MoSeCl<sub>3</sub> (C2/c), calculated at 300 K by r2SCAN+U+rVV10 -> median group velocity of heat-carrying phonons along the direction of highest thermal conductivity 2.2 km s⁻¹, κ-weighted median phonon lifetime for transport along the most conductive direction 9.8 ps
clinohedrite (CaZnSiO<sub>4</sub>·H<sub>2</sub>O), calculated at 600 K by r²SCAN -> median velocity of the phonons responsible for heat conduction 3.4 km s⁻¹
ScCsGeS3 (#11), calculated at 600 K by r2SCAN+rVV10 -> median group velocity of heat-carrying phonons along the direction of highest thermal conductivity 1.6 km s⁻¹, κ-weighted median phonon lifetime for transport along the most conductive direction 2.0 ps
SiSeS (Ima2), calculated at 300 K by r2SCAN+rVV10 -> median heat-carrier speed in the least thermally conductive direction 1.2 km s⁻¹, median τ<sub>ph</sub> (heat carriers, lowest-κ direction) 7.3 ps
Cu<sub>5</sub>Bi<sub>2</sub>B<sub>4</sub>O<sub>14</sub> (P-1), calculated at 300 K by r²SCAN -> median velocity of the phonons responsible for heat conduction 2.0 km s⁻¹
MgHgSe2 (Pmn21), at 300 K by r2SCAN+rVV10 -> median group velocity of heat-carrying phonons along the direction of highest thermal conductivity 1.5 km s⁻¹, κ-weighted median phonon lifetime for transport along the most conductive direction 4.1 ps
BaSbAsO<sub>6</sub> (P312), calculated at 600 K by r²SCAN -> median heat-carrier speed in the least thermally conductive direction 1.8 km s⁻¹, median τ<sub>ph</sub> (heat carriers, lowest-κ direction) 6.7 ps
CrBiSe<sub>3</sub> (P2<sub>1</sub>/m), calculated at 300 K by r2SCAN+rVV10 -> median group velocity of heat-carrying phonons along the direction of highest thermal conductivity 1.5 km s⁻¹, κ-weighted median phonon lifetime for transport along the most conductive direction 30 ps